Calculated properties

Formula & Space group & Theory & Electronic permittivity with the gap widened to HSE06's & Static permittivity with the gap widened to HSE06's \\
\hline
C$_3$Sc$_4$ & I$\bar{4}$3d & PBEsol, with the gap widened to HSE06's & 16.6 & 57.5 \\
Sc2TeSe2 & Immm & PBEsol, with the gap widened to HSE06's & 10.3 & 22.5 \\
rock-salt BaO & - & PBEsol, with the gap widened to HSE06's & 3.7 & 158.7 \\